Computed values

LDA predicts that TiTaSi4 (space group Pmma) has a conventional cell volume (12 atoms) of 169.2 Å³.
PBE0 predicts that ZrF4 (space group I4/mmm, #139) has a conventional cell volume (10 atoms) of 141.5 Å³.
r²SCAN predicts that V2MnFe5 (space group P4/mmm, #123) has a unit cell volume of 97.68 Å³, a number of atoms in the cell of 8 and a volume per atom of 12.21 Å³.
r²SCAN predicts that Lu2ZnSe4 (space group Pnma) has a unit cell volume (28 atoms) of 725.8 Å³.
GGA-PBE gives TaW4 (space group Fmmm) a cell volume V (20 atoms) of 329.1 Å³.
GGA-PBEsol gives Ba2TiPbO6 (space group Amm2, #38) a volume of the unit cell (Z = 2) of 287.9 Å³.
MACE-MPA-0 (machine-learned potential) predicts that CdPtAu6 (space group I4/mmm) has a volume of the unit cell of 287.7 Å³ and a number of atoms in the cell of 16.
r2SCAN+rVV10 gives RbAuBi2 (space group Cmcm, #63) a unit cell volume (16 atoms) of 555.0 Å³ and a volume per atom of 34.69 Å³.